Simulation summary

1. tetragonal ordered Hg$_{0.5}$Zn$_{0.5}$Se (space group No. 122), Zn$_{\mathrm{Hg}}$ defect, growth conditions most conducive to defect formation: r²SCAN+rVV10 with HSE06 band edges midgap formation energy 0.02 eV
2. orthorhombic CdHoCsTe$_{3}$ (space group No. 63), at a temperature of 300 K: r²SCAN+rVV10 phonon frequency below which 50% of the heat is carried 31 cm-1, phonon frequency below which 90% of the heat is carried 78 cm-1
3. hexagonal Au$_{3}$Pt(11$\bar{2}$0) surface (space group No. 187), 7.0-Å-thick slab: EAM (force field) surface energy 0.72 J m⁻²
4. orthorhombic BeKP (space group No. 62): r2SCAN hole effective mass along the b axis 0.18 mₑ, m*$_{h}$,a 28 mₑ
5. monoclinic In$_{5}$Pt$_{2}$Nb$_{4}$ (space group No. 10): PET-MAD-S 1.6 (machine-learned potential) E$_{form}$ -0.29 eV/atom
6. monoclinic Pd$_{8}$Ge$_{2}$As (space group No. 12): r2SCAN elastic stiffness C44 53.1 GPa, elastic stiffness C55 27.1 GPa, elastic stiffness C66 35.6 GPa, elastic stiffness C15 -21.1 GPa, elastic stiffness C25 12.2 GPa, elastic stiffness C35 5.9 GPa
7. monoclinic SnMn$_{3}$O$_{6}$ (space group No. 7): HSE06 maximum absolute local magnetic moment on Mn (atomic-sphere integration) 4.17 Bohr magnetons
8. monoclinic ordered Zn$_{0.2}$Cd$_{0.8}$S$_{0.4}$Te$_{0.6}$ (space group No. 8): PBEsol cell volume per atom 29.0 Å3/atom